{"compound": "ordered Ge0.5Si2Sn0.5C2", "space_group": "I-4", "system": "+1.5% uniaxial strain along [001]", "method": "PET-OMat-S+D3(BJ) (machine-learned potential)", "average lattice thermal conductivity at room temperature [W m⁻¹ K⁻¹]": 70.89, "lattice thermal conductivity κ_⊥ (normal to c) at room temperature [W m⁻¹ K⁻¹]": 72.56, "c-axis κ_lat at room temperature [W m⁻¹ K⁻¹]": 67.54, "average lattice thermal conductivity of the isotopically pure crystal at room temperature [W m⁻¹ K⁻¹]": 80.22}